First-principles data

DFT (r2SCAN) run on tetragonal Ba2RhO4 (No. 139), (110) surface plane, outermost layer half a layer of O, subsurface Ba2RhO2 finished: μ_loc (topmost Rh atoms) = 1.20 μB
OFR2 run on MoF5 (C2/m) (remark: in its own antiferromagnetic order) finished: magnetization M = 0.0 Bohr magnetons per atom
r2SCAN with HSE06 band edges run on tetragonal SrLa2S2F4 (No. 139), Va_La defect finished: (+3/+1) thermodynamic transition level above the valence band edge = 0.54 eV, (+3/+1) thermodynamic transition level below the conduction band edge = 2.21 eV, (+1/-1) thermodynamic transition level above the valence band edge = 1.21 eV, (+1/-1) thermodynamic transition level below the conduction band edge = 1.54 eV, (-1/-3) thermodynamic transition level above the valence band edge = 1.44 eV, (-1/-3) thermodynamic transition level below the conduction band edge = 1.31 eV
hybrid DFT (HSE06) run on cubic elpasolite Cs2KInCl6 finished: lattice constant a = 11.06 angstrom, mass density = 3.102 g/cm3, mean distance to the closest neighbouring atom = 2.850 angstrom, minimum interatomic distance = 2.522 angstrom
DFT (r2SCAN) run on rhombohedral Cs2Mg(SeO3)2 (No. 166) finished: conduction-band density-of-states effective mass = 10 m₀, CB effective density of states at 300 K = 8.2e+20 per cm³, energy separation between the two lowest conduction bands = 0.21 eV, hole effective mass = 8.5 m₀, hole DOS effective mass = 24 m₀, effective density of states in the valence band at 300 K = 3e+21 per cm³
r2SCAN with HSE06 band edges run on tetragonal dizinc stannate (Zn2SnO4) (No. 91), Zn_Sn defect (remark: further charges may be stable) finished: zero-phonon transition energy for hole capture by the q = -2 defect = 1.95 eV, Franck–Condon relaxation energy on hole trapping by the -2 charge state = 0.48 eV, ⟨ħω⟩ (h⁺ capture, initial q = -2) = 49 meV, S (Huang–Rhys, lower bound) for h⁺ capture at q = -2 = 9.9, crossing-point barrier for nonradiative multiphonon hole capture by the center in charge state -2 = 1.12 eV, photoluminescence peak energy for radiative recombination of a valence-band hole with the defect in charge state -2 = 1.47 eV
DFT (r2SCAN) run on K3EuF7 (Cm) finished: E_hull = 15 meV/atom, cohesive energy of the solid = 4.09 eV/atom, mass density = 3.25 g/cm3
DFT (r2SCAN) run on tetragonal BaCoZnAs2 (No. 119) finished: shear modulus of elasticity = 27 GPa, E = 70 GPa
r2SCAN+U run on tetragonal Mg14NiMnO16 (No. 123) finished: average on-site harmonic force constant for magnesium = 186 N/m, average on-site harmonic force constant for nickel = 205 N/m, average on-site harmonic force constant for manganese = 195 N/m, average on-site harmonic force constant for oxygen = 194 N/m
DFT (r2SCAN) run on SnCd5Se5Te (P3m1) finished: calculated VBM–CBM gap = 0.0 eV
DFT (r2SCAN) run on orthorhombic Mn6Si5 (No. 72) finished: elastic tensor component C11 = 298 GPa, elastic tensor component C12 = 130 GPa, elastic tensor component C13 = 59.9 GPa, elastic tensor component C22 = 299 GPa, elastic tensor component C23 = 55.1 GPa, elastic tensor component C33 = 327 GPa
AM05 run on rhombohedral Mg2Pd4AuBi (No. 166), (11-20) surface plane, 9.1 Å thick finished: workfunction = 4.1 eV